Q: What does DFT-HSE06 give for NbHf2O5N in Pc?
A: The magnetic moment per formula unit is 0.00 μB.